DFT results

Task: estimate the r2SCAN+rVV10 result for Ba2Ti3Se8 (C2/m).
Answer: energy above the ground-state hull 106 meV atom⁻¹, cohesive energy (E_coh) 4.70 eV per atom and density 4.79 g/cm³

Task: estimate the r2SCAN result for half-Heusler NiSbTb (at 300 K).
Answer: median mean free path of heat carriers 29 nm, median velocity of the phonons responsible for heat conduction 2.4 km/s and κ-weighted median phonon relaxation time 12 ps

Task: estimate the r2SCAN+D3(BJ) result for Ag4Au3Bi3Cu2 (P3m1).
Answer: mean atomic volume 20.1 A^3/atom

Task: estimate the r2SCAN with HSE06 band edges result for Al_Ge in GeO4Ti (Cmmm) (in the growth that favours it most) (remark: further charges may be stable).
Answer: formation energy at the VBM for charge state 0 1.63 eV and formation energy at the VBM for charge state -1 1.94 eV